DFT results

Task: estimate the DFT (r2SCAN) result for quadruple perovskite HoCu3Fe4O12.
Answer: AFM transition temperature TN with 4f local moments omitted 609 K, MFA critical temperature neglecting the 4f magnetic moments 845 K, paramagnetic Curie temperature θp with 4f moments omitted -885 K, magnon band width 100 meV and maximum magnon velocity v_max 31 km s⁻¹

Task: estimate the r2SCAN+U result for holmium copper oxide (Ho2Cu2O5) (Pna21).
Answer: AFM transition temperature TN with 4f local moments omitted 23 K, MFA critical temperature neglecting the 4f magnetic moments 60 K, paramagnetic Curie temperature θp with 4f moments omitted 56 K, magnon band width 59 meV, maximum magnon velocity v_max 2.2 km s⁻¹ and smallest spin wave velocity 0.70 km s⁻¹